Simulation summary

At the r2SCAN level, La2LuSnN (space group P4/mmm) shows a unit cell volume (Z = 1) of 124.4 Å³. At the r2SCAN level, FeCo4Al3 (space group P4/mmm) shows a unit cell volume of 91.16 Å³ and a number of formula units Z of 1. According to PBEsol, GaRbO2 (space group Fd-3m) has a unit cell volume (Z = 8) of 584.4 Å³ and a volume per atom of 18.26 Å³. At the PBEsol level, AlNiBa2 (space group R3m) shows a unit cell volume (hexagonal axes, 12 atoms) of 416.5 Å³ and a volume per atom of 34.71 Å³.